At the DFT-r2SCAN level, Sn₅Rh₃Sr₂ (Ibam, No. 72) shows a volume of the unit cell (Z = 4) of 920.4 Å³.
At the DFT-r2SCAN level, NbSbO₄ (P1̄, No. 2) shows a volume of the conventional unit cell of 171.8 Å³, a number of atoms in the cell of 12 and a volume per atom of 14.32 Å³.
At the r²SCAN+rVV10 level, rock-salt ScN (Fm-3m) shows a unit cell volume (8 atoms) of 91.10 Å³ and a volume per atom of 11.39 Å³.
At the DFT (LDA) level, CoCu₂ (P3̄m1, No. 164) shows a cell volume of 64.07 Å³ and a number of atoms in the cell of 6.
At the r²SCAN+rVV10 level, half-Heusler BiPdZr shows a unit cell volume (Z = 4) of 272.2 Å³ and a volume per atom of 22.68 Å³.
At the DFT-r2SCAN level, NbHf₆C₄N₃ (R3m, No. 160) shows a volume of the conventional unit cell (hexagonal axes) of 504.1 Å³ and a number of atoms in the cell of 42.
According to r²SCAN+rVV10, C24H20N4 (I-42m) has a unit-cell volume of 876.5 Å³ and a number of atoms in the cell of 96.
According to LAK, GaInNa₂Se₄ (Amm2, No. 38) has a conventional cell volume of 465.0 Å³ and a number of formula units Z of 2.
At the AM05 level, Zr4GaSnC2 (P-6m2) shows a volume of the conventional unit cell (Z = 1) of 136.6 Å³.
According to r²SCAN+rVV10, Sn₈FeCd₇Cu₁₆Te₁₆S₁₆ (Fmm2, No. 42) has a conventional cell volume (Z = 4) of 6359 Å³.
According to DFT-PBEsol, Bi₂PdPtLa₂ (R3m, No. 160) has a conventional cell volume (hexagonal axes) of 482.7 Å³, a number of atoms in the cell of 18 and a volume per atom of 26.82 Å³.
At the DFT-r2SCAN level, TiSr₄GeO₈ (Cmmm, No. 65) shows a unit cell volume of 372.6 Å³ and a number of atoms in the cell of 28.